DFT results

Q: What does MACE-MPA-0 (machine-learned potential) give for hexagonal Mg$_6$RhIn$_2$ (space group P$\bar{6}$2m)?
A: The volume is 21.2 Å³ per atom.

Task: estimate the r2SCAN+rVV10 result for SrPtCl6 (space group R-3m).
Answer: distance to the next valence band 0.00 eV

Task: estimate the r2SCAN meta-GGA result for La2Pt3InAl4 (space group P-4m2).
Answer: plasma frequency 4.11 eV, rms Fermi velocity 4.84 ×10⁵ m/s, resistivity times mean free path 15.1 ×10⁻¹⁶ Ω m², lowest plasma frequency 2.55 eV, highest plasma frequency 4.70 eV and resistivity times mean free path along best axis 11.5 ×10⁻¹⁶ Ω m²

Task: estimate the r2SCAN+SOC result for hexagonal BaNi$_3$Cu$_2$ (space group P6/mmm).
Answer: spin magnetisation 0.08 T

Task: estimate the PET-OMat-S (machine-learned potential) result for tetragonal Au$_4$Cu$_4$In (space group I4/m) (remark: doubtful: it relaxed to a cell whose proportions differ from the given one's by over 8%).
Answer: volume 15.9 Å³ per atom

Q: What does r2SCAN+U+rVV10 give for Br4 Cl2 Cs2 W1 (space group C2/m)?
A: The net magnetic moment is 0.00 μB per atom.

Q: What does HSE06+SOC give for AlAs/Zn0.4375Cd0.5625S on Ge(110)?
A: The hole barrier from the first layer into the second is 1.14 eV, the calculated first layer's gap is 1.97 eV and the calculated second layer's gap is 2.50 eV.

Task: estimate the DFT (PBEsol) result for the (010) surface of UCoGe (space group Pnma) (8.7 Å film).
Answer: net magnetic moment 0.38 μB per atom